DFT results

DFT-r2SCAN run on AgSO3F [P21] finished: energy above hull = 0.0 meV/atom, cohesive energy = 3.83 eV/atom, density = 4.11 g/cm³
r2SCAN+rVV10 run on SrBi2O(BO3)2 [P6_3/m] finished: energy above hull = 0.0 meV/atom, cohesive energy = 5.60 eV/atom, density = 6.92 g/cm³, formation energy with spin-orbit coupling = -2.224 eV/atom
r2SCAN+U run on KNiAl2(PO4)3·2H2O [C2/c] finished: energy above hull = 0.0 meV/atom, density = 2.88 g/cm³ [experimental value: KNi(H2O)2Al2(PO4)3 (monoclinic): density 2.865 g/cm³ (single crystal, calculated from X-ray cell)]
DFT-r2SCAN run on RaRh2O6 [P-31m] finished: energy above hull = 36 meV/atom, cohesive energy = 4.56 eV/atom, density = 6.39 g/cm³, formation energy with spin-orbit coupling = -1.300 eV/atom
DFT-r2SCAN run on Cs2PdTeO6 [P-3m1] finished: energy above hull = 0.0 meV/atom, cohesive energy = 3.72 eV/atom, density = 5.14 g/cm³, formation energy with spin-orbit coupling = -1.236 eV/atom
r2SCAN+rVV10 run on GeSb4S7 [P2_1/m] finished: energy above hull = 25 meV/atom, cohesive energy = 3.36 eV/atom, density = 4.46 g/cm³, formation energy with spin-orbit coupling = -0.288 eV/atom
r2SCAN+U run on MnNbMoO6 [P4_2nm] finished: energy above hull = 52 meV/atom, density = 5.42 g/cm³
DFT-r2SCAN run on Mg2CrV3S8 [R-3m] finished: energy above hull = 42 meV/atom, cohesive energy = 4.47 eV/atom, density = 3.16 g/cm³
r2SCAN+rVV10 run on ordered PbSe0.2S0.8 [I4/mmm] finished: energy above hull = 6 meV/atom, cohesive energy = 3.72 eV/atom, density = 7.71 g/cm³, formation energy with spin-orbit coupling = -0.549 eV/atom
r2SCAN+rVV10 run on PbSnPoSe [R3m] finished: energy above hull = 36 meV/atom, cohesive energy = 3.30 eV/atom, density = 8.08 g/cm³, formation energy with spin-orbit coupling = -0.294 eV/atom
DFT-r2SCAN run on cubic K2SiF6 finished: energy above hull = 0.0 meV/atom, cohesive energy = 4.71 eV/atom, density = 2.81 g/cm³ [experimental value: density 2.67 g/cm³ (cubic, 290 K)]
r2SCAN+rVV10 run on Rb3Na2AuP2 [P6_3/mmc] finished: energy above hull = 40 meV/atom, cohesive energy = 2.41 eV/atom, density = 3.78 g/cm³, formation energy with spin-orbit coupling = -0.451 eV/atom
r2SCAN+rVV10 run on Rb3Ce3ZrSe8 [R-3m] finished: energy above hull = 19 meV/atom, cohesive energy = 4.78 eV/atom, density = 4.60 g/cm³
DFT-r2SCAN run on Ra2PoO5 [C2/c] finished: energy above hull = 15 meV/atom, cohesive energy = 4.34 eV/atom, density = 8.52 g/cm³, formation energy with spin-orbit coupling = -1.841 eV/atom
DFT-r2SCAN run on MnGe2Te2F2 [P-4m2] finished: energy above hull = 435 meV/atom, cohesive energy = 3.31 eV/atom, density = 5.61 g/cm³, formation energy with spin-orbit coupling = -0.837 eV/atom
r2SCAN+rVV10 run on C2H2Cs2N10 [P2_12_12_1] finished: energy above hull = 172 meV/atom, cohesive energy = 4.46 eV/atom, density = 3.17 g/cm³
DFT-r2SCAN run on NpTaO6 [C2/m] finished: energy above hull = 128 meV/atom, cohesive energy = 6.39 eV/atom, density = 7.12 g/cm³, formation energy with spin-orbit coupling = -2.772 eV/atom
r2SCAN+U run on Sr3Fe2TeO9 [P-3c1] finished: energy above hull = 0.0 meV/atom, density = 5.78 g/cm³, formation energy with spin-orbit coupling = -2.350 eV/atom
r2SCAN+rVV10 run on Na2PrSmSe4 [P2/m] (remark: 4f levels left out) finished: energy above hull = 2 meV/atom, density = 5.07 g/cm³
r2SCAN+rVV10 run on CrTeBr [P3m1] finished: energy above hull = 0.0 meV/atom, cohesive energy = 3.32 eV/atom, density = 5.40 g/cm³, formation energy with spin-orbit coupling = -0.733 eV/atom
DFT-r2SCAN run on Rb2UF8 [Imm2] finished: energy above hull = 0.0 meV/atom, cohesive energy = 4.68 eV/atom, density = 4.72 g/cm³, formation energy with spin-orbit coupling = -3.436 eV/atom
r2SCAN+U run on HoMnO3 [P6_3cm] (remark: 4f levels left out) finished: energy above hull = 0.0 meV/atom, density = 7.25 g/cm³, net moment without 4f moments = 1.33 μB per formula unit
DFT-r2SCAN run on Li2MgSiS4 [Pmn2_1] finished: energy above hull = 0.0 meV/atom, cohesive energy = 4.01 eV/atom, density = 2.00 g/cm³
DFT-r2SCAN run on K2HfCl2F4 [C2/m] finished: energy above hull = 44 meV/atom, cohesive energy = 4.79 eV/atom, density = 3.64 g/cm³, formation energy with spin-orbit coupling = -3.213 eV/atom